Simulation summary

[r2SCAN meta-GGA] Th2WTeO10 [P-1, no. 2]: density-of-states mass of the electrons = 2.41 mₑ, electron mass in the lightest direction = 0.71 mₑ, electron mass in the heaviest direction = 4.64 mₑ, electrons' distance to the next band at their edge = 0.62 eV, density-of-states mass of the holes = 3.31 mₑ, hole mass in the lightest direction = 1.66 mₑ
[r2SCAN+rVV10] KGeAs [P6_3mc, no. 186]: density-of-states mass of the electrons = 0.12 mₑ, electron mass in the lightest direction = 0.11 mₑ, electron mass in the heaviest direction = 0.18 mₑ, electrons' distance to the next band at their edge = 0.58 eV, density-of-states mass of the holes = 1.18 mₑ, hole mass in the lightest direction = 0.15 mₑ
[r2SCAN+rVV10] cubic rubidium triiodoplumbate [Pm-3m, no. 221]: density-of-states mass of the electrons = 0.73 mₑ, electron mass in the lightest direction = 0.21 mₑ, electron mass in the heaviest direction = 0.21 mₑ, electrons' distance to the next band at their edge = 0.00 eV, density-of-states mass of the holes = 0.14 mₑ, hole mass in the lightest direction = 0.15 mₑ
[r2SCAN+D4] NeP2 [P6_3/mmc, no. 194]: density-of-states mass of the electrons = 3.94 mₑ, electrons' least distance to the next band, among the states near their edge = 0.00 eV, electron mass in the lightest direction = 0.24 mₑ, electron mass in the heaviest direction = 22.77 mₑ, electrons' distance to the next band at their edge = 0.04 eV, density-of-states mass of the holes = 8.90 mₑ
[r2SCAN+rVV10] Sr2GaNbO6 [R-3m]: density-of-states mass of the electrons = 0.86 mₑ, electron mass in the lightest direction = 0.76 mₑ, electron mass in the heaviest direction = 1.55 mₑ, electrons' distance to the next band at their edge = 0.19 eV, density-of-states mass of the holes = 3.07 mₑ, hole mass in the lightest direction = 1.49 mₑ
[r2SCAN meta-GGA] LuSc(BO3)2 [P2/c, no. 13]: density-of-states mass of the electrons = 2.25 mₑ, electron mass in the lightest direction = 1.74 mₑ, electron mass in the heaviest direction = 2.73 mₑ, electrons' distance to the next band at their edge = 0.16 eV, density-of-states mass of the holes = 3.13 mₑ, hole mass in the lightest direction = 1.26 mₑ
[r2SCAN meta-GGA] Ca2NbN3 [P-1, no. 2]: density-of-states mass of the electrons = 0.57 mₑ, electron mass in the lightest direction = 0.29 mₑ, electron mass in the heaviest direction = 0.86 mₑ, electrons' distance to the next band at their edge = 1.43 eV, density-of-states mass of the holes = 1.34 mₑ, hole mass in the lightest direction = 0.69 mₑ
[r2SCAN+D4] Sb2AsS2 [C2/m, no. 12]: density-of-states mass of the electrons = 0.42 mₑ, electrons' least distance to the next band, among the states near their edge = 0.51 eV, electron mass in the lightest direction = 0.09 mₑ, electron mass in the heaviest direction = 1.09 mₑ, electrons' distance to the next band at their edge = 1.03 eV, density-of-states mass of the holes = 0.42 mₑ